First-principles data

GGA-PBEsol predicts that BaSr3Zn2 in P4mm (-1% uniaxial strain along [001]) has a lowest optical-branch frequency at the BZ center (negative for an imaginary mode) of 33.67 cm⁻¹.
r2SCAN meta-GGA predicts that Ga incorporated on the Al sublattice complexed with Ti incorporated on the Al sublattice in sapphire (Al2O3) has a metastable (−1/−2) CTL above the VBM of 6.91 eV and a metastable (−2/−3) CTL above the VBM of 6.99 eV.
r2SCAN meta-GGA gives tetragonal CaSc2Au2 in P4/mbm, tetragonal an ε_2^inter(3 eV) of 5.5 and an ε_2^inter(5 eV) of 5.8.
r2SCAN meta-GGA gives monoclinic AcVO4 in P21/c, monoclinic a crystallographic density D_x of 6.43 g cm⁻³, a formation energy ΔE_cp relative to the most competing phases of 29 meV atom⁻¹ and an E_coh of 6.53 eV atom⁻¹.